SCAN predicts that B1 lithium chloride has a cell volume V (8 atoms) of 133.5 Å³.
PBE+U predicts that CdV2P2O10 in Fdd2 has a unit cell volume of 1370 Å³ and a number of formula units Z of 8.
PBEsol gives RuPd<sub>2</sub>PtGe<sub>2</sub> in P-4m2 a cell volume V (Z = 1) of 92.27 Å³ and a volume per atom of 15.38 Å³.
LDA gives orthorhombic gadolinium aluminate a volume of the unit cell of 200.0 Å³, a number of formula units Z of 4 and a volume per atom of 10.00 Å³.
r2SCAN predicts that Zr<sub>3</sub>Si<sub>2</sub>As<sub>4</sub> in Pmmn has a conventional cell volume (18 atoms) of 330.7 Å³.
PBEsol gives ScAuGa in C2/m a cell volume V (Z = 4) of 216.7 Å³.
PBEsol gives Ba<sub>2</sub>IrCuS<sub>4</sub>O<sub>2</sub> in C2/m a volume of the unit cell of 372.5 Å³ and a number of formula units Z of 2.
LDA gives Mo<sub>3</sub>S<sub>3</sub>Se<sub>2</sub>Te in P3m1 a unit-cell volume (Z = 1) of 169.7 Å³.